Calculations on CoNi3 (Cmmm) with r2SCAN yield a μ_0M of 1.12 T and a degree of spin polarisation at the Fermi energy of -72 %. When Co0.25Ni0.75 (alloy, Fm-3m) is measured, the saturation moment per atom is 0.89 μB.
Calculations on Cs2NpCl4F2 (C2/m) with r2SCAN+rVV10 yield a μ_0M of 0.13 T.
With r2SCAN+rVV10, we obtain for Eu(NH3)2Cl2 (C2/m) a μ_0M of 0.49 T.
With r2SCAN+U, we obtain for LaCoRuO6 (P312) a μ_0M of 0.21 T and a degree of spin polarisation at the Fermi energy of 100 %.
With r2SCAN, we obtain for KMn5Se8 (C2/m) a μ_0M of 0.74 T and a degree of spin polarisation at the Fermi energy of 100 %.
Calculations on FePt3 (Cmmm) with r2SCAN yield a μ_0M of 0.88 T and a degree of spin polarisation at the Fermi energy of -39 %. Experiment gives FePt3 (disordered fcc, Fm-3m) a saturation moment per atom of 1 μB (disordered by cold working, low temperature).
With r2SCAN, we obtain for Ti5WGa4 (P4/mmm) a μ_0M of 0.070 T and a degree of spin polarisation at the Fermi energy of -11 %.
With r2SCAN, we obtain for CuMnCrS4 (Imma) a μ_0M of 0.59 T and a degree of spin polarisation at the Fermi energy of 97 %.
With r2SCAN, we obtain for NpOS (P4/nmm) a μ_0M of 0.71 T and a degree of spin polarisation at the Fermi energy of 100 %.
With r2SCAN, we obtain for Ni3Pt4Zn (I4/mmm) a μ_0M of 0.41 T and a degree of spin polarisation at the Fermi energy of -52 %.
With r2SCAN, we obtain for V2WAl (Ama2) a μ_0M of 0.18 T and a degree of spin polarisation at the Fermi energy of -43 %.
Calculations on Cs3MnCl7 (P4/mbm) with r2SCAN+U+rVV10 yield a μ_0M of 0.10 T.
With r2SCAN+rVV10, we obtain for Ba6As2NTe (P21/c) a μ_0M of 0.031 T and a degree of spin polarisation at the Fermi energy of 80 %.
With r2SCAN, we obtain for Li2Ba2TcO6 (R-3m) a μ_0M of 0.081 T and a degree of spin polarisation at the Fermi energy of 100 %.
With r2SCAN, we obtain for Ba2AlAmO5 (P21) a μ_0M of 0.47 T.
With r2SCAN, we obtain for K4AmO4 (C2/m) a μ_0M of 0.33 T.
With r2SCAN, we obtain for TaFePd14 (P4/mmm) a μ_0M of 0.23 T and a degree of spin polarisation at the Fermi energy of -26 %.
Calculations on Cs2LiTiCl6 (Immm) with r2SCAN+U+rVV10 yield a μ_0M of 0.045 T.
With r2SCAN+rVV10, we obtain for Sr2UNpS6 (P21/c) a μ_0M of 0.22 T.
Calculations on Pu3Br3F5 (P-62m) with r2SCAN+rVV10 yield a μ_0M of 0.70 T and a degree of spin polarisation at the Fermi energy of 100 %.
With r2SCAN, we obtain for K4LiPu3O12 (Im-3m) a μ_0M of 0.12 T.
Calculations on Cu6FeO8 (Fm-3m) with r2SCAN+U yield a μ_0M of 0.25 T and a degree of spin polarisation at the Fermi energy of 7 %.
Calculations on Rb3CeY2S6 (C2/m) with r2SCAN+rVV10 yield a μ_0M of 0.035 T.
Calculations on TlMgTiBr6 (Cc) with r2SCAN+U+rVV10 yield a μ_0M of 0.041 T.
With r2SCAN, we obtain for U6Ni (I4/mcm) a μ_0M of 0.14 T and a degree of spin polarisation at the Fermi energy of 13 %.
With r2SCAN, we obtain for Ba9In4H (I4/m) a μ_0M of 0.008 T and a degree of spin polarisation at the Fermi energy of -6 %.
Calculations on Cs8At3Cl4 (C2/m) with r2SCAN+rVV10 yield a μ_0M of 0.014 T and a degree of spin polarisation at the Fermi energy of 40 %.
With r2SCAN, we obtain for triiron silicide (Pm-3m) a μ_0M of 1.90 T and a degree of spin polarisation at the Fermi energy of -5 %. Experiment gives Fe3Si (Fm-3m) a saturation magnetisation of 1.24 T.
With r2SCAN+U, we obtain for PbNpF6 (Fm-3m) a μ_0M of 0.18 T.
With r2SCAN, we obtain for VCoNiPt (Pmmm) a μ_0M of 0.022 T and a degree of spin polarisation at the Fermi energy of 89 %.
With r2SCAN+U, we obtain for KMgPuCl6 (P-31c) a μ_0M of 0.21 T.
With r2SCAN, we obtain for CeSbOSe2 (P21/m) a μ_0M of 0.086 T and a degree of spin polarisation at the Fermi energy of 83 %.